Calculated properties

According to LDA, LaPt4Hg in F-43m has a formation energy from the elements of -0.79 eV/atom.
According to r²SCAN, Ca2Au9Ga3 in C222, #21 has a calcium 3d density of states at the Fermi energy per eV per calcium atom of 0.33, a gold 5d density of states at the Fermi energy per eV per gold atom of 0.068, a gallium 4s density of states at the Fermi energy per eV per gallium atom of 0.071 and a gallium 4p density of states at the Fermi energy per eV per gallium atom of 0.35.
According to r²SCAN, Na2IrF6 in P-31m, #162 (at 7.5 GPa) (remark: doubtful: the run may have ended in a false, metastable or unconverged electronic or spin state) has a near-Fermi-level density of states (DOS, window half-width ≈ 0.2 eV) of 0.664 states/eV per atom, an electron spin polarization in an energy window around E_F of -99.55 % and a highest spin magnetic moment among all atomic sites of 0.576 Bohr magnetons.
According to r2SCAN+D3(BJ)-ATM, Sn_In (next to 4 P) in In2Al5P4Sb3 in Cm, #8 (10% Sn) has a calculated largest energy gap near the Fermi level of 0.289 eV and a calculated ε(lowest unoccupied) − ε(highest occupied) of 0.289 eV.
According to r²SCAN, the (201) surface of YNi4As2 in P42/mnm (no spin) has a work function Φ of 4.15 eV.
According to HSE06, Cs2VOF4·H2O in C2/c, #15 has a calculated band-gap energy of 4.18 eV.
According to r²SCAN, CaHfAsP in R3m has an elastic constant C11 of 160 GPa, an elastic constant C12 of 39.4 GPa, an elastic constant C13 of 51.0 GPa, an elastic constant C33 of 146 GPa, an elastic constant C44 of 68.5 GPa and an elastic constant C14 of 20.1 GPa.
According to HSE06, pyrochlore Nd2Ru2O7 (remark: 4f levels left out) has a calculated E_g (direct) of 1.71 eV.
According to r²SCAN, the (100) surface of Sr2Zn4InGe3 in P-4m2 (ending in SrZn2InGe over SrZn2Ge2) has a work function Φ of 3.83 eV.
At the r2SCAN+rVV10 with HSE06 band edges level, the HfSiO4(101) [I4_1/amd]/RuTe2(110) [Pa-3] interface shows a band offset VBM(HfSiO4) − VBM(RuTe2) of -2.56 eV and a band offset CBM(HfSiO4) − CBM(RuTe2) of 4.03 eV.
At the HSE06 level, HfPtSe2Te2 in C2/m, #12 (remark: doubtful: it includes the strain energy of another functional's geometry) shows a formation energy from the elements of -0.81 eV/atom.
According to r²SCAN, chalcopyrite AgInTe2 has a minimum optical phonon frequency ω_min at the Γ point (imaginary modes negative) of 29.05 cm⁻¹.
At the HSE06 level, a configurationally random alloy of LuV0.75As0.25O4 in I4_1/amd, #141 shows a calculated band gap with SOC of 4.72 eV and a calculated bowing constant of the band gap of 0.74 eV.
According to r²SCAN, Rh4AuZnGa2 in P4/mmm has a real part of the dielectric function at 633 nm of -0.23 and an imaginary permittivity ε″ at 633 nm of 20.
According to BEEF-vdW, AsS5F in P1, #1 (remark: doubtful: it relaxed to a cell whose proportions differ from the given one's by over 8%) has a cell volume per atom of 26.9 Å³ per atom.
At the r²SCAN level, CaCoZn11 in C2/m, #12 shows a product of resistivity and electron mean free path along the least favourable axis of 33.7 ×10⁻¹⁶ Ω m².